Computed values

PbGaO(BO$_{3}$) [Pnma, orthorhombic], (101) surface, O-terminated, with B, Pb, 2 O, Pb and O beneath, from the bulk band edges
functional: HSE
surface electron affinity: 3.08 eV

T2-MgAl$_{2}$C$_{2}$
functional: r²SCAN
hole mass (in the ab plane): 1.7 m_e
hole mass (along c): 0.28 m_e

Li$_{2}$ZrN$_{2}$ (lithium zirconium nitride) [P$\bar{3}$m1, trigonal]
functional: r²SCAN
mean Bader charge (Li): 0.85 e
mean Bader charge (Zr): 2.30 e
mean Bader charge (N): -2.00 e

NdAuIn [P$\bar{6}$2m, hexagonal]
functional: r²SCAN
unscreened plasma energy of free electrons: 3.16 eV
least unscreened plasma energy over polarisations: 2.10 eV
lowest plasmon: 12.35 eV
sunlight absorbed by an opaque piece: 43 %
daylight through a 10 nm film: 23 %
width of hyperbolic range: 0.16 eV

SrCa$_{2}$Ga$_{6}$ [P6/mmm, hexagonal]
functional: r²SCAN
plasma frequency: 3.77 eV
rms Fermi velocity: 5.66 ×10⁵ m/s
resistivity times mean free path: 21.1 ×10⁻¹⁶ Ω m²
lowest plasma frequency: 3.23 eV
highest plasma frequency: 4.02 eV
resistivity times mean free path along best axis: 19.1 ×10⁻¹⁶ Ω m²

spinel Lu$_{2}$CdSe$_{4}$, v$_{Se}^{×}$, at the Se-rich extreme
functional: r2SCAN+rVV10
formation energy: 3.66 eV

ScRh$_{2}$Sb [Fm$\bar{3}$m, cubic]
functional: r²SCAN
states at the Fermi level per eV per atom of its element (Sc 3d): 0.39
states at the Fermi level per eV per atom of its element (Rh 4d): 1.18
states at the Fermi level per eV per atom of its element (Sb 5s): 0.076
states at the Fermi level per eV per atom of its element (Sb 5p): 0.58

hexagonal magnesium diboride
functional: MS2
lattice constant a: 3.066 Å
lattice constant c: 3.486 Å
experimental value: a = 3.086, c = 3.521 Å (hexagonal)

MnFe$_{5}$Al$_{6}$ [C2/m, monoclinic]
functional: r²SCAN
net magnetic moment: 0.00 μB/atom

RbMgTiBr6 [C2/c]
functional: r2SCAN+U+rVV10
energy above hull: 33 meV/atom
density: 3.52 g/cm³

CaPdF$_{5}$ [Immm, orthorhombic]
functional: HSE
calculated band gap: 2.18 eV

La$_{3}$P$_{2}$O [Pnma, orthorhombic]
functional: r²SCAN
plasma frequency: 1.83 eV
rms Fermi velocity: 2.00 ×10⁵ m/s
resistivity times mean free path: 31.3 ×10⁻¹⁶ Ω m²
lowest plasma frequency: 1.17 eV
highest plasma frequency: 2.69 eV
resistivity times mean free path along best axis: 15.4 ×10⁻¹⁶ Ω m²